Simulation summary

According to r²SCAN+rVV10, La6SiSb2Te3 (C2/m) has an energy above hull (E_hull) of 7 meV atom⁻¹, a cohesive energy of 5.22 eV per atom, a Fermi-level density of states of 0.39 per eV per atom, a bare linear specific-heat coefficient γ_b of 11.0 mJ/(mol K²), a crystallographic density D_x of 6.11 g/cm3 and a spin-orbit-corrected formation energy per atom of -1.616 eV per atom.